DFT results

| Compound | Symmetry | Functional | Remark | Result |
|---|---|---|---|---|
| KRbVF6 | F-43m, #216 | SCAN | another spin order may be lower | total magnetic moment per formula unit 1.00 μB |
| Ti2FeZn3 | P63/mmc | r2SCAN | - | total magnetic moment 0.37 μB per formula unit |
| SrGeO3 | P2_12_12_1, #19 | PBE | - | magnetic moment 0.00 μB per formula unit |
| Ba2GdInSe5 | Cmc2_1, #36 | BLYP | in its own antiferromagnetic order | net magnetic moment 0.00 μB per formula unit |
| Sr19In8N7 | Fm-3m | r2SCAN+rVV10 | - | total spin moment 0.00 μB/formula unit |
| Ti(NH3)2(CH4)F4·H2O | P1, #1 | r2SCAN+rVV10 | - | net magnetic moment 0.00 μB/formula unit |
| Co3PtCu3 | R3m, #160 | MS1 | another spin order may be lower | magnetic moment per formula unit 5.60 μB |
| RbNaZn3O4 | Cm | r2SCAN | - | net moment m per formula unit 0.00 Bohr magnetons |
| Sm3AgSnS7 | P63 | r2SCAN | 4f moments left out | net magnetic moment 0.00 μB per formula unit |
| MgIn4Te4 | P-3m1, #164 | r2SCAN+rVV10 | - | magnetic moment 0.00 μB per formula unit |
| RbNaAg2H4 | I-4, #82 | r2SCAN | - | net magnetic moment 0.00 μB per formula unit |
| Ti2OsC | I4mm, #107 | r2SCAN | - | total magnetic moment per formula unit 0.00 μB |